r2SCAN predicts that Ba2Ni2PdO5 (I-4m2, #119) has a largest altermagnetic band splitting of 0.21 eV, an average altermagnetic spin splitting of 0.049 eV and an E(lowest non-altermagnetic order) − E(lowest altermagnetic order) of 49.3 meV per magnetic atom.
r2SCAN gives Cs2ZnMn2TeF6 (C222_1, #20) a largest altermagnetic band splitting of 0.56 eV, an average altermagnetic spin splitting of 0.153 eV and an E(lowest non-altermagnetic order) − E(lowest altermagnetic order) of 3.6 meV per magnetic atom.